First-principles data

- TiPt2Zn2 in C2/m, #12: HSEsol calculated energy band gap 0.0 eV
- C26H24Cl2FeN8O10S2 in P-1: r2SCAN+rVV10 average Bader volume of Fe 8.4 Å3, average Bader volume of C 9.9 Å3, average Bader volume of O 16.1 Å3, average Bader volume of N 13.1 Å3, average Bader volume of H 5.8 Å3, average Bader volume of S 24.8 Å3
- RhSnAs in P2_1/c, #14: r2SCAN Im ε_inter at ħω = 3 eV 19, Im ε_inter at ħω = 5 eV 8.5
- Na3Ba3AsSb2 in P-62m, #189: PBEsol lowest zone-center optical phonon frequency (negative if imaginary) 68.49 cm^-1
- C13H28N2O13 in P1: r2SCAN+rVV10 shifted to the HSE06 gap RI at 589 nm (vibration direction 38° from b) 1.56, RI at 589 nm (vibration direction 39° from a) 1.59, index of refraction at 589 nm for light polarized 47° from the c-axis 1.61
- NdTeCl, slab cut parallel to the (001) plane, film thickness ~8 Å: PBEsol valence band maximum below the vacuum level 5.6 eV
- ThPuO4 in R-3m: r2SCAN shifted to the HSE06 gap ordinary refractive index at 589 nm 2.26, real part of the refractive index for E ∥ c at 589 nm 2.14
- antiperovskite Ca3SnO in Pm-3m, #221: r2SCAN energy liberated by reaction with solid Al 0.05 eV per Al atom, weight gain in the first step of aluminum uptake 42.3 %